Simulation summary

At the HSE06 level, CaPdAu (space group No. 74) shows a cell volume of 242.4 Å³ and a number of atoms in the cell of 12.
At the MACE-MPA-0 (machine-learned potential) level, LiSbS<sub>2</sub> (space group No. 123) shows a unit-cell volume of 79.93 Å³ and a number of formula units Z of 1.
According to r2SCAN, KB<sub>9</sub>As<sub>2</sub>P<sub>8</sub> (space group No. 21) has a unit-cell volume of 1064 Å³, a number of formula units Z of 4 and a volume per atom of 13.30 Å³.
According to PBEsol, Cr6AlGaN2 (space group Fm-3m) has a cell volume (40 atoms) of 431.6 Å³.
According to SevenNet-0 (machine-learned potential), Cu<sub>5</sub>SnSi (space group No. 123) has a cell volume of 99.97 Å³ and a number of formula units Z of 1.
At the PBE level, TiW2ZrSi4 (space group Pmm2) shows a volume of the conventional unit cell (8 atoms) of 126.6 Å³ and a volume per atom of 15.82 Å³.
At the r2SCAN+U level, Sr<sub>5</sub>FeCr<sub>2</sub>O<sub>8</sub> (space group No. 47) shows a volume of the unit cell of 233.8 Å³ and a number of formula units Z of 1.
At the r2SCAN+rVV10 level, RbErGeBr<sub>6</sub> (space group No. 149) shows a volume of the unit cell (9 atoms) of 324.6 Å³ and a volume per atom of 36.07 Å³.